Q: What does r2SCAN give for the (101) surface of La₂Ir₃Sb₄ (space group Pnma, orthorhombic) (La termination above Ir)?
A: The workfunction is 3.98 eV.

Task: estimate the r2SCAN result for TaVAl₂ (space group P4/mmm, tetragonal).
Answer: maximum ρλ over the transport axes 32.4 ×10⁻¹⁶ Ω m²

Q: What does r2SCAN+U+rVV10 shifted to the HSE06 gap give for Cs₂CoCl₄ (space group Pnma, orthorhombic)?
A: The absorption threshold for vertical transitions at α = 1 μm⁻¹ is 4.73 eV, the theoretical energy difference ΔE (absorption onset minus band gap) is 0.04 eV, the absorption threshold for vertical transitions at α = 10 μm⁻¹ is 4.84 eV, the 589 nm absorption coefficient due to k-conserving transitions is 0.00 per μm and the maximum theoretical PV efficiency for a 0.5-micrometer-thick absorber (direct absorption only) is 0.0 %.

Q: What does r2SCAN give for Cu₂Al₂TeS₃ (space group C2, monoclinic)?
A: The average on-site IFC (Cu) is 59 N/m, the average on-site IFC (Al) is 179 N/m, the average on-site IFC (Te) is 162 N/m and the average on-site IFC (S) is 158 N/m.